Simulation summary

Ag4 Pr3 Sn4 (Immm), (121) surface plane by DFT-r2SCAN (remark: on (121), N next to Ag and Pr, H to Pr and Sn) -> DFT-r2SCAN energy of side-by-side NH₃ dissociation products -0.35 eV